DFT results

Formula; Symmetry; System; Method; Remark; Result; experiment
orthorhombic BaSiO3 (001) with a TaN (10-10) (P-6m2) overlayer; -; -; r²SCAN+rVV10; -; "shortest nearest-neighbor distance across the interface 1.96 angstrom; interface dipole potential step ΔV 3.00 eV"; -
hexagonal InGaO3 (0001) with a cubic BAs (111)B overlayer; -; -; r²SCAN+rVV10; -; "work of separation per unit area 2.30 J/m^2; shortest nearest-neighbor distance across the interface 1.34 angstrom; interface dipole potential step ΔV 1.00 eV"; -
Ti6BN3; P21/m; -; DFT-r2SCAN; -; "mass per unit volume 4.96 g/cm³; energy above the convex hull of competing phases 98 meV per atom; E_coh 6.23 eV atom⁻¹; Fermi-level density of states 0.51 per eV per atom"; -
IGZO; Cmcm, #63; -; r²SCAN+SOC; -; undoped Seebeck coefficient at 900 K -709 μV/K; -
lithium silver selenide (LiAgSe); Fddd, #70; -; DFT-r2SCAN; -; "me*[010] 0.20 m0; effective electron mass in the c direction 0.30 m0; effective mass of electrons along the crystallographic a axis 0.55 m0"; -
potassium tantalum oxide; Pm-3m, #221; -; DD-RSH-CAM with spin-orbit coupling; -; calculated Eg 4.44 eV; band gap = 3.5 eV (n-type)
Ti2MoGe6; C222; -1% biaxial strain in the (001) plane; DFT-PBEsol; -; "mean density of states in a window of roughly ±0.2 eV centred on EF 0.331 states/eV per atom; ΔE vs. the undeformed cell 3.257 meV per atom; average in-plane normal stress (+ tensile, − compressive) -3.544 GPa"; -
intermetallic Ti2Cr3Fe; R-3m, #166; -; DFT-r2SCAN; -; "interband imaginary permittivity ε″ at 3 eV 21; interband imaginary permittivity ε″ at 5 eV 9.8"; -
ordered In0.75Al0.25N; Cm, #8; -; DFT-r2SCAN; -; "hole Fröhlich polaron binding energy 67 meV; electron polaron binding energy (Fröhlich model) 22 meV"; -
(031) SSeSi surface; Ima2, #46; -; r²SCAN+rVV10; -; surface energy γ 0.12 J/m^2; -
intermetallic NbRh; P4/mmm, #123; point defect Ta_Rh, site fraction 1/16; DFT-r2SCAN; -; mean density of states in a window of roughly ±0.4 eV centred on EF 0.755 states/eV per atom; -
Sr2Ti2O5; Cc; -; r²SCAN+U shifted to the HSE06 gap; -; "calculated blueshift of the absorption onset from the bandgap 0.27 eV; threshold energy for direct absorption of 10 per micrometer 2.26 eV; linear absorption coefficient (direct transitions, 589 nm) 4.4 per μm; η_max of an ideal 0.5 μm thick solar cell (direct transitions only) 24.7 %"; -
intermetallic Ir2Cu5; R-3m, #166; -; PET-OMat-S (machine-learned potential); -; "G_Hill 79.40 GPa; modulus of elasticity (Hill average) 208.0 GPa; single-crystal elastic constant C11 337.2 GPa; single-crystal elastic constant C12 128.7 GPa; single-crystal elastic constant C13 108.9 GPa; single-crystal elastic constant C33 281.8 GPa"; -
lithium silver plutonium chloride (LiAgPuCl6); P-31c, #163; -; r²SCAN+U; -; "calculated minimum direct band gap 1.00 eV; calculated electronic band gap Eg with SOC included 0.99 eV"; -
GaAl3P3As; P3m1; (11-20) surface, 9.7 Å film; TM; -; surface electron affinity (EA) 3.89 eV; -
Ag2S4SbY; P2/m, #10; -; DFT-r2SCAN; "has imaginary modes; without LO-TO splitting"; maximum zone-center phonon frequency (no LO-TO splitting) 283 cm-1; -